Calculated properties

alpha-Si3N4 [P31c], interstitial P | DD-RSH-CAM (remark: further charges may be stable) | emission FWHM at room temperature for electron capture in charge state +1: 0.90 eV
SbPO4 [P21/m, #11], Sn_Sb | r2SCAN+rVV10 with HSE06 band edges | emission FWHM at room temperature for electron capture in charge state 0: 0.76 eV
Li2O [Pnma], C on O's site | r2SCAN with HSE06 band edges (remark: further charges may be stable) | emission FWHM at room temperature for electron capture in charge state 0: 0.73 eV
zircon ScVO4, interstitial vanadium | hybrid DFT (HSE06) (remark: further charges may be stable) | luminescence band width at room temperature for capture of a hole by the defect with charge +2: 0.59 eV
SrCa3Hf4O12 [Pm, #6], N_O, direct coordinates 0.69 0.31 0.66, Wyckoff symbol 2c | r2SCAN with HSE06 band edges (remark: further charges may be stable) | emission FWHM at room temperature for electron capture in charge state 0: 0.69 eV
monoclinic LaTaO4, Va_O, crystallographic site 4e, x/a = 0.16, y/b = -0.01, z/c = 0.14 | r2SCAN with HSE06 band edges (remark: further charges may be stable) | luminescence band width at room temperature for capture of a hole by the defect with charge +1: 0.70 eV
post-titanite CaGe2O5, N_O, Wyckoff position 4h (0.16, 0.07, 0.5) | r2SCAN with HSE06 band edges (remark: further charges may be stable) | luminescence band width at room temperature for capture of a hole by the defect with charge -1: 0.70 eV
Ag2CdSiSe2S2 [C2, #5], Va_Se | r2SCAN with HSE06 band edges | luminescence band width at room temperature for capture of a hole by the defect with charge +1: 0.39 eV
MgSO4·H2O [C2/c, #15], N_O, frac. coords [0.2, 0.48, 0.85], Wyckoff symbol 8f | r2SCAN with HSE06 band edges (remark: further charges may be stable) | emission FWHM at room temperature for electron capture in charge state 0: 1.18 eV
olivine-type Mg2GeSe4, Al_Ge | r2SCAN with HSE06 band edges (remark: further charges may be stable) | emission FWHM at room temperature for electron capture in charge state 0: 0.40 eV
Li2CaGeO4 [I-42m, #121], F_O | r2SCAN with HSE06 band edges | luminescence band width at room temperature for capture of a hole by the defect with charge -1: 0.76 eV
DyPS4 [I41/acd, #142], Cl_S, at (x, y, z) = (0.09, 0.11, 0.0), Wyckoff 32g | r2SCAN with HSE06 band edges (remark: further charges may be stable) | luminescence band width at room temperature for capture of a hole by the defect with charge -1: 0.49 eV